Q: What does r2SCAN+U give for pseudobrookite-type iron dititanate?
A: The volume of the conventional unit cell is 371.8 Å³, the number of atoms in the cell is 32 and the volume per atom is 11.62 Å³.

Q: What does PET-OMAD-S (machine-learned potential) give for Zr2Ta2SiGe (Imma, No. 74)?
A: The unit-cell volume (24 atoms) is 432.7 Å³.

Task: estimate the r²SCAN result for Li4Cu9AlAs2Cl2 (P4mm).
Answer: cell volume (Z = 1) 255.2 Å³

Task: estimate the GGA-PBEsol result for Y2Sc6Sb3As5 (Imm2, No. 44).
Answer: unit cell volume 725.3 Å³, number of atoms in the cell 32 and volume per atom 22.67 Å³

Q: What does r²SCAN give for Sr4Ga2O7 (P2_1/c, No. 14)?
A: The cell volume V (78 atoms) is 1202 Å³ and the volume per atom is 15.41 Å³.

Q: What does GFN1-xTB (tight binding) give for Ga5P2As3 (R3m)?
A: The volume of the conventional unit cell (hexagonal axes, 30 atoms) is 700.0 Å³ and the volume per atom is 23.33 Å³.

Task: estimate the WC result for NaBiSeTe (R3m, No. 160).
Answer: unit cell volume (hexagonal axes) 350.4 Å³, number of atoms in the cell 12 and volume per atom 29.20 Å³

Q: What does r²SCAN give for TiMn3Au8 (Immm, No. 71)?
A: The unit cell volume (24 atoms) is 403.8 Å³.

Q: What does r²SCAN give for LuPb3 (I4/mmm, No. 139)?
A: The unit cell volume is 451.5 Å³ and the number of formula units Z is 4.

Q: What does r2SCAN+rVV10 give for K2AgP (Cmcm, No. 63)?
A: The volume of the conventional unit cell is 438.7 Å³ and the number of formula units Z is 4.

Task: estimate the r²SCAN result for Al2AsSb (P-4m2, No. 115).
Answer: unit cell volume 104.3 Å³ and number of formula units Z 1

Q: What does r2SCAN+SOC give for BaCaZnSb2 (Cmc2_1, No. 36)?
A: The unit cell volume (20 atoms) is 632.9 Å³ and the volume per atom is 31.65 Å³.

Task: estimate the r²SCAN result for Fe3Pd8 (I4/mmm, No. 139).
Answer: unit-cell volume 314.4 Å³, number of formula units Z 2 and volume per atom 14.29 Å³

Q: What does r²SCAN give for GeHf4C4Sn (I-4)?
A: The cell volume is 353.7 Å³ and the number of formula units Z is 2.

Task: estimate the r2SCAN+rVV10 result for LiBaSbSe3 (Pbam, No. 55).
Answer: unit cell volume 1405 Å³ and number of atoms in the cell 48

Task: estimate the r2SCAN+U result for Ba2MnHfO6 (Fm-3m).
Answer: volume of the conventional unit cell 523.2 Å³ and number of atoms in the cell 40

Q: What does GGA-PBEsol give for Mg2YTaO6 (P4/mmm, No. 123)?
A: The unit cell volume is 137.9 Å³ and the number of atoms in the cell is 10.

Q: What does PET-OMat-S (machine-learned potential) give for SrPbSSe (P4/mmm, No. 123)?
A: The volume of the conventional unit cell (Z = 1) is 116.7 Å³.

Q: What does CAM-B3LYP give for TiOsIn2 (F-43m, No. 216)?
A: The cell volume (16 atoms) is 275.7 Å³ and the volume per atom is 17.23 Å³.

Q: What does GGA-PBEsol give for Cd2Zn3Se4Te (Imm2, No. 44)?
A: The unit cell volume (20 atoms) is 512.7 Å³.

Task: estimate the r2SCAN+rVV10 result for Sr2ZnGe2OS6 (P-421m).
Answer: conventional cell volume 545.0 Å³ and number of atoms in the cell 24

Q: What does r2SCAN+D3(BJ) give for CuZrSe2 (P-3m1)?
A: The conventional cell volume is 75.23 Å³, the number of formula units Z is 1 and the volume per atom is 18.81 Å³.

Q: What does GFN1-xTB (tight binding) give for SnGe3 (P-4m2)?
A: The volume of the conventional unit cell is 104.3 Å³, the number of atoms in the cell is 4 and the volume per atom is 26.07 Å³.

Task: estimate the PBE+D2 result for diamond cubic silicon.
Answer: conventional cell volume (8 atoms) 158.4 Å³

Q: What does rSCAN give for NiCuAl2 (P-6m2, No. 187)?
A: The volume of the conventional unit cell (4 atoms) is 50.88 Å³ and the volume per atom is 12.72 Å³.

Q: What does BEEF-vdW give for V6RuCo (Pm-3, No. 200)?
A: The unit cell volume (8 atoms) is 105.1 Å³.

Q: What does DFT-LDA give for 2H-gallium antimonide?
A: The unit cell volume is 112.1 Å³, the number of formula units Z is 2 and the volume per atom is 28.02 Å³.

Q: What does vdW-DF-cx give for ScSeI (Pmmn, No. 59)?
A: The unit cell volume (6 atoms) is 180.1 Å³.

Task: estimate the Stillinger-Weber (force field) result for Hg4CdSeTe4 (R3m, No. 160).
Answer: conventional cell volume (hexagonal axes) 977.6 Å³ and number of atoms in the cell 30

Task: estimate the PET-OMat-S (machine-learned potential) result for ZrTaC2 (P4/mmm, No. 123).
Answer: conventional cell volume (4 atoms) 48.10 Å³

Q: What does GGA-PBE give for YAuO2 (P6_3/mmc, No. 194)?
A: The unit cell volume (8 atoms) is 134.6 Å³ and the volume per atom is 16.83 Å³.

Q: What does r2SCAN+rVV10 give for Cs2AgAuCl6 (Fm-3m, No. 225)?
A: The unit-cell volume (Z = 4) is 1066 Å³.